Task: estimate the r²SCAN+rVV10 result for Be$_2$N$_3$P [Imm2, no. 44].
Answer: heat of formation -1.21 eV/atom